## WMoSSe3 [P3m1, no. 156]
r2SCAN+rVV10 results
unit cell volume: 119.8 Å³
number of formula units Z: 1

## VW [Fd-3m, no. 227]
LDA results
unit cell volume (Z = 8): 225.1 Å³
volume per atom: 14.07 Å³